DFT results

Compound	Space group	Method	Result
PdSTe	No. 156	DFT (LDA)	cell volume 58.16 Å³; number of formula units Z 1
MgCoGe	P4/nmm	DFT (r2SCAN)	volume of the unit cell (Z = 2) 90.72 Å³
YIr2Si2	P4/nmm	DFT (r2SCAN)	unit cell volume (Z = 2) 165.7 Å³
CsNa₂O₈P₂Sc	P3̄m1	SevenNet-l3i5 (machine-learned potential)	cell volume 198.3 Å³; number of formula units Z 1
Mn<sub>2</sub>Be<sub>2</sub>Zn<sub>9</sub>As<sub>2</sub>Te<sub>10</sub>	No. 137	r2SCAN+rVV10	volume of the conventional unit cell (Z = 2) 1274 Å³
Zn<sub>2</sub>MgO<sub>3</sub>	No. 44	rigid-ion Morse (force field)	unit cell volume (Z = 2) 141.7 Å³
Pd5Te4	P321	r2SCAN+rVV10	volume of the conventional unit cell 609.4 Å³; number of atoms in the cell 27
LiS	No. 187	PET-MAD-S 1.6 (machine-learned potential)	volume of the unit cell 67.83 Å³; number of atoms in the cell 4
CuAl3	Pmmn	DFT (LDA)	unit cell volume 115.0 Å³; number of atoms in the cell 8
Al<sub>3</sub>GaAs<sub>3</sub>Sb	No. 46	DFT (PBEsol)	cell volume (32 atoms) 781.5 Å³; volume per atom 24.42 Å³
CsGeBi	No. 20	r2SCANh	unit cell volume (Z = 8) 975.4 Å³
SnCuAg	No. 139	DFT (PBEsol)	conventional cell volume 214.1 Å³; number of atoms in the cell 12